Computed values

Sr2Ca2Al6O13 in Fmm2, No. 42; PBEsol; unit cell volume (Z = 4): 1421 Å³